Compound & Symmetry & Functional & Result \\
\hline
monoclinic RbSe$_2$IO$_8$ & No. 12 & r²SCAN & mean Bader charge on rubidium atoms 0.93 e; mean Bader charge on selenium atoms 2.90 e; mean Bader charge on iodine atoms 1.73 e; mean Bader charge on oxygen atoms -1.06 e \\
orthorhombic Fr$_5$NbS$_4$Cl$_2$ & No. 38 & r2SCAN+rVV10 & mean Bader charge on francium atoms 0.84 e; mean Bader charge on niobium atoms 1.95 e; mean Bader charge on sulfur atoms -1.11 e; mean Bader charge on chlorine atoms -0.86 e \\
monoclinic C$_{10}$H$_{18}$BaN$_2$O$_{18}$ & No. 12 & r2SCAN+rVV10 & mean Bader charge on barium atoms 1.74 e; mean Bader charge on carbon atoms 1.46 e; mean Bader charge on oxygen atoms -1.25 e; mean Bader charge on nitrogen atoms -1.17 e; mean Bader charge on hydrogen atoms 0.48 e \\
hexagonal Sr-Pd-Ag compound Sr$_2$Pd$_3$Ag & No. 194 & r²SCAN & mean Bader charge on strontium atoms 1.32 e; mean Bader charge on palladium atoms -0.75 e; mean Bader charge on silver atoms -0.39 e \\
tetragonal Sc-Rh-Zn compound ScRh$_2$Zn & No. 123 & r²SCAN & mean Bader charge on scandium atoms 1.57 e; mean Bader charge on rhodium atoms -0.92 e; mean Bader charge on zinc atoms 0.27 e \\
hexagonal strontium silver gold arsenide (Sr$_2$AgAuAs$_2$) & No. 187 & r2SCAN+rVV10 & mean Bader charge on strontium atoms 1.45 e; mean Bader charge on silver atoms -0.27 e; mean Bader charge on gold atoms -0.70 e; mean Bader charge on arsenic atoms -0.97 e \\
orthorhombic molybdenum nickel antimonide (MoNi$_6$Sb) & No. 25 & r²SCAN & mean Bader charge on molybdenum atoms 0.75 e; mean Bader charge on nickel atoms -0.19 e; mean Bader charge on antimony atoms 0.37 e \\
rhombohedral sodium lead indium chloride (NaPb$_2$InCl$_6$) & No. 146 & r2SCAN+rVV10 & mean Bader charge on sodium atoms 0.89 e; mean Bader charge on lead atoms 1.33 e; mean Bader charge on indium atoms 0.79 e; mean Bader charge on chlorine atoms -0.72 e \\
tetragonal Ca-Mg-Ag-Zn compound Ca$_2$MgAg$_3$Zn$_4$ & No. 115 & r²SCAN & mean Bader charge on calcium atoms 1.41 e; mean Bader charge on magnesium atoms 1.44 e; mean Bader charge on silver atoms -0.92 e; mean Bader charge on zinc atoms -0.37 e \\
orthorhombic lanthanum manganese carbide (LaMn$_2$C$_3$) & No. 63 & r²SCAN & mean Bader charge on lanthanum atoms 1.70 e; mean Bader charge on manganese atoms 0.82 e; mean Bader charge on carbon atoms -1.12 e \\
monoclinic C$_{13}$H$_{11}$ClO$_3$ & No. 4 & r2SCAN+rVV10 & mean Bader charge on carbon atoms 0.22 e; mean Bader charge on hydrogen atoms 0.07 e; mean Bader charge on oxygen atoms -1.12 e; mean Bader charge on chlorine atoms -0.25 e \\
trigonal LiAcPd2Ge2 & P-3m1 & r²SCAN & mean Bader charge on lithium atoms 0.86 e; mean Bader charge on actinium atoms 1.69 e; mean Bader charge on palladium atoms -0.82 e; mean Bader charge on germanium atoms -0.45 e \\
tetragonal La-Y-Cu compound LaY$_2$Cu & No. 123 & r²SCAN & mean Bader charge on lanthanum atoms -0.22 e; mean Bader charge on yttrium atoms 1.05 e; mean Bader charge on copper atoms -1.89 e \\
tetragonal ordered PdIn$_{0.75}$Al$_{0.25}$ & No. 123 & r²SCAN & mean Bader charge on palladium atoms -0.90 e; mean Bader charge on indium atoms 0.59 e; mean Bader charge on aluminum atoms 1.82 e \\
trigonal ordered K$_{1.5}$Na$_{0.5}$MoO$_4$ & No. 164 & r²SCAN & mean Bader charge on potassium atoms 0.88 e; mean Bader charge on sodium atoms 0.89 e; mean Bader charge on molybdenum atoms 2.66 e; mean Bader charge on oxygen atoms -1.10 e \\
cubic Mg-Ru-Pt-Al compound MgRuPtAl & No. 216 & r²SCAN & mean Bader charge on magnesium atoms 1.62 e; mean Bader charge on ruthenium atoms -1.40 e; mean Bader charge on platinum atoms -2.24 e; mean Bader charge on aluminum atoms 2.02 e \\